tetragonal C<sub>2</sub>SiSn (space group P-4m2) by DFT-PBEsol -> mean linear thermal expansion coefficient at 300 K 3.287 10⁻⁶/K, mean Grüneisen parameter at 300 K 0.820, heat capacity at constant pressure at 300 K 65.40 J/(mol K), entropy at 298.15 K 56.96 J/(mol K)